{"compound": "tetragonal Al₂CTe", "space_group": "I4̄2d, no. 122", "method": "r²SCAN", "occupied Te 5p band center relative to the valence band maximum [eV]": -2.62}
{"compound": "Y-211 (Y-211)", "system": "at 300 K", "method": "r²SCAN", "cubic-to-harmonic force ratio in percent at classical thermal displacements": 14, "four-phonon share of heat-carrying phonon scattering in per cent": 7, "percentage contribution of tunneling to thermal conductivity": 14}
{"compound": "rhombohedral SrAg₂GeCl₆", "space_group": "R3, no. 146", "method": "r²SCAN", "lowest optical phonon frequency at Γ (imaginary shown as negative) [cm^-1]": 34.13, "mean electronic dielectric constant ε∞": 3.651, "long-wavelength refractive index n∞ averaged over polarisation directions": 1.911, "Δn (ne − no)": -0.035}
{"compound": "tetragonal GeO₂(100) on a ScN(100) substrate", "method": "r2SCAN+rVV10 with HSE06 band edges", "VBM of the film relative to the substrate [eV]": -2.90, "CBM of the film relative to the substrate [eV]": -0.07}
{"compound": "orthorhombic LiB₆C", "space_group": "Amm2, no. 38", "method": "r²SCAN", "remark": "signs depend on the cell's orientation", "clamped-ion electro-optic coefficient r42 [pm/V]": -0.16, "clamped-ion electro-optic coefficient r23 [pm/V]": -0.19, "clamped-ion electro-optic coefficient r33 [pm/V]": 0.03, "clamped-ion electro-optic coefficient r13 [pm/V]": -0.06, "clamped-ion electro-optic coefficient r51 [pm/V]": -0.08}
{"compound": "YNbO2(SeO3)2", "space_group": "Cmce", "system": "As on Se's site", "method": "r2SCAN, against HSE06's band edges", "defect donor level below the conduction band edge [eV]": 2.07, "deepest defect level measured from the nearest band edge [eV]": 1.77, "acceptor CTL w.r.t. VBM [eV]": 1.77, "classical energy barrier to non-radiative capture at the defect [eV]": 0.46, "peak position of the acceptor luminescence band [eV]": 1.43}
{"compound": "cubic InFe₄Nb", "space_group": "F4̄3m, no. 216", "method": "r²SCAN", "G [GPa]": 86.6, "E [GPa]": 219, "negative ratio of transverse to axial strain": 0.26, "ρ_calc [g/cm³]": 8.55, "bulk modulus B [GPa]": 154, "Ranganathan–Ostoja-Starzewski anisotropy index": 0.19}
{"compound": "monoclinic PuAg₂K₂Te₄", "space_group": "C2/m, no. 12", "method": "r2SCAN+rVV10", "Bader volume averaged over K sites [Å3]": 22.1, "Bader volume averaged over Ag sites [Å3]": 21.9, "Bader volume averaged over Pu sites [Å3]": 21.9, "Bader volume averaged over Te sites [Å3]": 43.2}
{"compound": "Na2CdSiSeS3", "space_group": "Cmm2", "method": "SOGGA11-X", "remark": "doubtful: it includes the strain energy of another functional's geometry", "total energy with respect to the Cm-ordered phase [meV per atom]": 0.959}
{"compound": "FeF3", "space_group": "P6322", "method": "r2SCAN+U", "maximum altermagnetic splitting ΔE_max [eV]": 0.29, "mean altermagnetic band splitting [eV]": 0.037, "stabilization energy of the best altermagnetic state over the best non-altermagnetic state [meV per magnetic atom]": 37.1}
{"compound": "orthorhombic YbSr₂Na₃Sb₂As", "space_group": "Amm2, no. 38", "method": "r2SCAN+rVV10", "Bader partial charge averaged over Na sites [e]": 0.77, "Bader partial charge averaged over Sr sites [e]": 1.36, "Bader partial charge averaged over Yb sites [e]": 1.32, "Bader partial charge averaged over Sb sites [e]": -2.10, "Bader partial charge averaged over As sites [e]": -2.16}
{"compound": "α-Cu₂BaS₂", "system": "(001)-oriented surface, CuS termination above Cu, from the bulk band edges", "method": "r²SCAN", "surface electron affinity (EA) [eV]": 2.90}
{"compound": "GaAlN2", "space_group": "P-4m2", "method": "PBEsol", "remark": "without LO-TO splitting", "maximum zone-center phonon frequency (no LO-TO splitting) [cm^-1]": 767}
{"compound": "RbPuF5", "space_group": "P-1", "method": "r2SCAN+U", "4p orbital population per Rb atom (occupied states)": 6.0, "occupied Rb 4p band center relative to the valence band maximum [eV]": -7.88, "6d orbital population per Pu atom (occupied states)": 1.1, "occupied Pu 6d band center relative to the valence band maximum [eV]": -3.84, "5f orbital population per Pu atom (occupied states)": 4.6, "occupied Pu 5f band center relative to the valence band maximum [eV]": -1.23}
{"compound": "rhombohedral CaSrO₂", "space_group": "R3̄m, no. 166", "system": "no spin", "method": "r²SCAN", "ρ_calc [g/cm³]": 4.30, "crystal binding energy relative to isolated atoms [eV per atom]": 5.46}
{"compound": "hexagonal MoSe₂ (molybdenum(IV) selenide)", "space_group": "P6̄m2, no. 187", "method": "r²SCAN", "refractive index n⊥ for polarisation normal to c": 3.808, "refractive index for polarisation parallel to the c-axis": 2.141, "measured": "MoSe2 (2H, P63/mmc): refractive index = 4.22 (single crystal, in the basal plane, 77 K, long-wavelength limit, n-type); MoSe2 (P63/mmc): refractive index = 4.22"}